Computed values

CHf₃N₂Nb (space group I4mm)
functional: HSEsol
unit cell volume: 180.7 Å³
number of formula units Z: 2
volume per atom: 12.91 Å³

MoOs (space group Pm-3m)
functional: r2SCAN meta-GGA
cell volume (Z = 1): 30.02 Å³

PdSnF6 (space group R-3)
functional: DFT (PBE)
unit-cell volume (hexagonal axes, Z = 3): 373.7 Å³

GeO₄Zr (space group Pmn2₁)
functional: PET-OMat-S (machine-learned potential)
cell volume V: 137.1 Å³
number of formula units Z: 2

Mo₂W₅ (space group R-3m)
functional: EAM (force field)
unit cell volume (hexagonal axes, Z = 3): 333.7 Å³
volume per atom: 15.89 Å³

BeTe₄Zn₃ (space group I-42m)
functional: SevenNet-0+D3(BJ) (machine-learned potential)
volume of the conventional unit cell: 424.2 Å³
number of formula units Z: 2

AgCaPd (space group Imma)
functional: GAM
volume of the unit cell (12 atoms): 270.4 Å³

C18H48GeSi4 (space group R3)
functional: r2SCAN+rVV10
conventional cell volume (hexagonal axes): 1883 Å³
number of formula units Z: 3